Computed values

Compound & Space group & Case & Theory & N(E) within ~0.4 eV of E$_F$ [states/eV per atom] \\
\hline
Sr2Pt4Zn3Al & P-4m2 & Cu substituting for Pt (site 2 of 3), 12.5% Cu & DFT-HSE06 & 0.329 \\